First-principles data

| crystal | space group | system | functional | remark | result |
|---|---|---|---|---|---|
| fluorite-type AuGa2 | - | inner-shell 2p electrons of Ga atoms, reference: gallium, in space group 64 | r²SCAN | - | core-level binding energy referenced to the Fermi level 1116.67 eV; chemical shift of the core level 0.27 eV; initial-state CLS 0.09 eV; core-level shift due to final-state effects 0.18 eV |
| Ca2RhC2 | P-3m1, #164 | - | r²SCAN | - | hyperbolic bandwidth 0.00 eV; interband ε2 averaged over 800–2500 nm 8.0 |
| indium orthovanadate | Cmcm, #63 | F_O, 8f (0, 0.25, 0.05) | r2SCAN with HSE06 band edges | further charges may be stable | emission FWHM at 300 K for hole capture in charge state 0 0.69 eV |
| La6Ir4Pd | I-42m, #121 | - | r²SCAN | metallic, and in good metals electrons carry most of the heat | B/G ratio 6.67; speed of longitudinal sound waves 3.14 km s⁻¹; transverse speed of sound 1.11 km s⁻¹; Debye-averaged speed of sound 1.26 km s⁻¹; T_Debye 127 K; minimum lattice thermal conductivity κ_min 0.34 W/mK |
| CuAu4Al3 | I4/mmm, #139 | - | r²SCAN | - | bulk elastic modulus 146 GPa |
| ScSbSe3 | - | isolated sheet | r2SCAN+rVV10 | - | IP 5.56 eV |
| C4H10F4GeS2 | P21/c, #14 | - | MS0 | doubtful | electron effective mass m* 3.50 m_e |
| Ni4NbV3 | I4/mmm, #139 | - | SevenNet-0 (machine-learned potential) | - | bulk elastic modulus 194 GPa |
| CuPtAsO6 | C2/c | - | r2SCAN+U | - | mean atoms-in-molecules (AIM) charge on Cu 1.36 e; mean atoms-in-molecules (AIM) charge on Pt 1.79 e; mean atoms-in-molecules (AIM) charge on As 2.83 e; mean atoms-in-molecules (AIM) charge on O -1.00 e |
| CdSiPSb | I212121, #24 | - | rMGGAC | - | computed energy gap 1.18 eV |
| CaMnCl4 | P2/m, #10 | isolated sheet, 2 layers thick | r2SCAN+rVV10 | - | energy of cleavage 0.18 J m-2 |
| Mn4Co8Zn3In | Pm-3m, #221 | - | PBEsol+DMFT | - | computed energy gap 0.00 eV |
| MgScRhZn | F-43m | (110) surface, 6.8 Å film | HSE06 | doubtful: it includes the strain energy of another functional's geometry | surface formation energy 1.26 J m-2 |
| Mg6AlS8 | Fm-3m, #225 | - | r²SCAN | - | CIE L* 38; a* (CIELAB colour) -2; yellowness (b*) -8; chroma C* 8 |
| Mo3Si5C8 | R3m | P substituting for Si (site 4 of 5), 20% P | r²SCAN | - | length of lattice vector a 3.064 angstrom; cell length c 65.84 angstrom; avg. dopant–NN distance (4 neighbors) 1.857 angstrom; relative change in mean atomic volume -1.258 % |
| YRh2B2C | Fmmm, #69 | - | PBEsol | - | density of states within about 0.4 eV of the Fermi energy 0.365 states/eV per atom |